Calculated properties

| formula | space group | system | method | result |
|---|---|---|---|---|
| VRe7 | P4/mmm, #123 | - | PBEsol | formation energy per atom 0.1 eV atom⁻¹ |
| Ag2CuPSe4 | I-4, #82 | - | r²SCAN shifted to the HSE06 gap | ordinary refractive index at 589 nm 3.70; refractive index along the c axis at 589 nm 3.79 |
| Ca3NbN3 | Cmcm | - | r²SCAN + spin-orbit coupling | VB spin splitting 0.00 meV; valence-band spin-splitting constant 0.00 eV Å; CB spin splitting 0.00 meV; conduction-band spin-splitting coefficient α 0.00 eV Å |
| KMgFe(PO4)2 | P21/c | - | r²SCAN+U shifted to the HSE06 gap | n∞ 1.66; ε∞ 2.75; refractive index n (λ = 589 nm) 1.69; optical anisotropy Δn in the long-wavelength limit 0.043; Δn at 589 nm 0.054; νd 29 |
| LaGaTe2 | P21/m | Ga vacancy, in the growth that favours it most | r²SCAN+rVV10 with HSE06 band edges | defect formation energy ΔHD,q (q = +3, EF = EV) 1.29 eV; defect formation energy ΔHD,q (q = 0, EF = EV) 1.02 eV; defect formation energy ΔHD,q (q = -1, EF = EV) 1.03 eV |
| RuAsSe (001) | P21, #4 | 8.5 Å film | mTASK | E_vac − EF 4.5 eV |
| Ti2CuAl5 | P4/mmm, #123 | - | PET-OMAD-S (machine-learned potential) | lowest zone-center optical phonon frequency (negative if imaginary) 13.58 cm⁻¹ |
| Mo3S3Br | R-3 | - | r²SCAN | formation energy per atom -0.8 eV atom⁻¹ |
| Mg6RhPd2 | P-3m1, #164 | - | r²SCAN | EFG Vzz (Rh) 0.94 ×10²¹ V/m²; asymmetry parameter η of the Rh EFG tensor 0.00; EFG Vzz (Pd) -1.49 ×10²¹ V/m²; asymmetry parameter η of the Pd EFG tensor 0.00; absolute value of the nuclear quadrupole coupling constant of palladium 23.9 MHz; frequency of the uppermost Pd NQR line 7.16 MHz |
| Ag2ZnSiTe4 | I-4, #82 | - | r²SCAN+rVV10 | r.m.s. amplitude of thermal vibration of Ag along the c-axis at T = 298 K 0.174 angstrom; u_rms,⊥c(Ag, 298 K) 0.175 angstrom; r.m.s. amplitude of thermal vibration of Zn along the c-axis at T = 298 K 0.139 angstrom; u_rms,⊥c(Zn, 298 K) 0.142 angstrom; r.m.s. amplitude of thermal vibration of Si along the c-axis at T = 298 K 0.109 angstrom; u_rms,⊥c(Si, 298 K) 0.111 angstrom |
| CaGeF6 | R-3, #148 | at 300 K | r²SCAN | κph 1.7 W m⁻¹ K⁻¹; isotope-pure lattice thermal conductivity (LTC) 1.7 W m⁻¹ K⁻¹; lattice thermal conductivity at a grain size of 100 nm 1.5 W m⁻¹ K⁻¹; lattice thermal diffusivity 0.73 mm²/s; volumetric heat capacity at constant volume 2.34 MJ/(m³ K); heat-capacity-weighted mean anharmonic linewidth relative to frequency (%) 6.0 |
| Ba2Al7Si | P-4m2 | (112) surface, ending in 2 Al over Ba2Al3Si | r²SCAN | surface relaxation Δz of the outer Al atoms (relative to the slab center, outward positive) -0.16 angstrom |
| YZn3N3 | P63/mmc, #194 | substitutional C impurity at the N site (C_N), site 4f at 1/3 2/3 0.08, in equilibrium with the phases into which the crystal would decompose | r²SCAN with HSE06 band edges | formation energy for EF in the middle of the band gap 3.00 eV |
| SrYAgTe3 | P21/m, #11 | at 300 K | r²SCAN+rVV10 | phononic part of the thermal conductivity for heat flow along the crystallographic a axis 1.2 W m⁻¹ K⁻¹; κph ∥ b 2.0 W m⁻¹ K⁻¹; lattice thermal conductivity along [001] 0.89 W m⁻¹ K⁻¹ |
| LiBa2AlS4 | P21/m, #11 | at 300 K | r²SCAN+rVV10 | phononic part of the thermal conductivity for heat flow along the crystallographic a axis 1.2 W m⁻¹ K⁻¹; κph ∥ b 1.4 W m⁻¹ K⁻¹; lattice thermal conductivity along [001] 1.5 W m⁻¹ K⁻¹ |
| hexagonal chromium monohydride | - | - | r²SCAN+D4 | volume 8 A^3/atom |